First-principles data

BaEuGa₄O₈ (space group Imm2) by r²SCAN => spontaneous magnetization 0.39 T, spin polarization at E_F 91 %
RbLiMnSe2 (space group I-4m2) by r2SCAN+rVV10 => EFG asymmetry (Mn) 0.00, Mn quadrupolar coupling magnitude 13.5 MHz, highest nuclear quadrupole resonance frequency of manganese 4.06 MHz, EFG V_zz (Se) 6.84 ×10²¹ V/m², EFG asymmetry (Se) 0.72
SrCuOSe (space group P6₃mc) by r²SCAN => d_NN(Cu–O) 1.90 Å, d_NN(Sr–O) 2.39 Å, d_NN(Cu–Se) 2.43 Å
VNi4Cu3 (space group I4/mmm) by r²SCAN => interband imaginary permittivity ε″ at 3 eV 14, interband imaginary permittivity ε″ at 5 eV 6.1
RbUF₆ (space group R3̄) by PBEsol+SOC => maximum spin magnetic moment on a single atom 0.839 Bohr magnetons, highest atom-resolved orbital moment m_L in absolute value 0.963 Bohr magnetons
ordered Mg₀.₅Zn₀.₅S₀.₂₅Se₀.₇₅ (space group P3m1) by B1WC => calculated bandgap energy 2.58 eV
PtCuIn₄ (space group P4/mmm) by r²SCAN => shear modulus 34.1 GPa, E-modulus 90.3 GPa, Poisson's ratio (μ) 0.33, ρ 9.29 g/cm³, B 86.1 GPa, A_U 0.03
Y₆Si₂AsSe₃ (space group C2/m) by r²SCAN => interband imaginary permittivity ε″ at 0.5 eV 0.50, interband imaginary permittivity ε″ at 0.75 eV 1.2, interband imaginary permittivity ε″ at 1 eV 3.1, interband imaginary permittivity ε″ at 1.25 eV 7.1, interband imaginary permittivity ε″ at 1.5 eV 10, interband imaginary permittivity ε″ at 2 eV 8.8
alpha-quartz germanium oxide, Va_{O}–Y_{Ge} center by r²SCAN => metastable donor level (0/+1) above E_v 2.75 eV
TaS2 (space group Fmm2), started as Fmm2 by MN15-L => DOS near E_F (about ±0.4 eV) 0.607 states/eV per atom
AgLiMgO₂ (space group C2/m), on the lattice of KLiMgO2 by GGA-PBEsol => DOS near E_F (about ±0.2 eV) 0.270 states/eV per atom
Sr₂NbMoO₆ (space group P2₁/c) by HSE06 => calculated smallest direct band-gap energy E_g,dir 1.83 eV
C (space group Fd-3m), P on C's site by HSE06 (remark: shallow levels aren't counted) => maximum stable defect charge q 1 e, lowest stable q 0 e
ordered Sb₂S₂.₅Te₀.₅ (space group C2/m) by HSE06 => calculated bandgap energy 0.00 eV
Rh4Ni3 (space group Cm) by GGA-PBEsol => DOS near E_F (about ±0.2 eV) 1.605 states/eV per atom, spin polarization ratio near the Fermi energy -10.34 %, maximum spin magnetic moment on a single atom 0.519 Bohr magnetons
Sr2Rh3Bi4 (space group Fmmm) by r2SCAN+rVV10 => plasma energy 2.15 eV, root-mean-square Fermi velocity 3.40 ×10⁵ m/s, resistivity–mean free path product (ρλ) 39.2 ×10⁻¹⁶ Ω m², lowest Drude plasma frequency 1.60 eV, maximum plasma frequency 2.56 eV, ρλ along the most favorable axis 26.9 ×10⁻¹⁶ Ω m²